PBE+D3(BJ) run on HfSnS₂Se₂ (Pm) finished: volume of the conventional unit cell (Z = 1) = 143.5 Å³
PBEsol+U run on Cd₃ZnTe₂S₂ (Cmm2) finished: unit cell volume = 444.3 Å³, number of atoms in the cell = 16, volume per atom = 27.77 Å³
DFT-r2SCAN run on SrPdGa2 (R-3m) finished: unit cell volume (hexagonal axes) = 271.2 Å³, number of formula units Z = 3, volume per atom = 22.60 Å³
HSE06+D3 run on full-Heusler Co₂MnSn finished: volume of the unit cell = 221.6 Å³, number of formula units Z = 4, volume per atom = 13.85 Å³